H4MgZnO4 (space group C2/m) by LDA+U → min. optical phonon freq. at Γ (imag. as negative) 54.07 cm-1